Computed values

[DFT-PBEsol] FeBi2SnO6 [P2_1/c]: unit cell volume = 255.9 Å³, number of formula units Z = 2
[DFT (r2SCAN)] Hf5MnSb3 [P6_3/mcm]: volume of the unit cell = 365.2 Å³, number of formula units Z = 2
[r2SCAN+rVV10] Ta5SbSe3 [Cm]: unit cell volume (Z = 2) = 340.2 Å³
[DFT (r2SCAN)] Fe4PtPd3 [P4/mmm]: volume of the unit cell (8 atoms) = 110.0 Å³, volume per atom = 13.75 Å³
[DFT (LDA)] SrMg4Al [P-6m2]: cell volume = 296.3 Å³, number of formula units Z = 2
[DFT-PBEsol] Co6HfTi2Si6 [Fmmm]: cell volume (Z = 4) = 758.6 Å³
[r2SCAN+rVV10] Ba3LaAs3 [R3c]: unit cell volume (hexagonal axes, 42 atoms) = 1387 Å³
[MACE-MPA-0 (machine-learned potential)] MgCN2 (magnesium cyanamide) [P6_3/mmc]: unit cell volume (Z = 2) = 91.94 Å³